With DFT (r2SCAN), we obtain for PtRbF6 [P-1] an E_coh (SOC) of 3.38 eV atom⁻¹.
With DFT (r2SCAN), we obtain for IrTiCa2O6 [P2_1/c] an E_coh (SOC) of 5.89 eV atom⁻¹.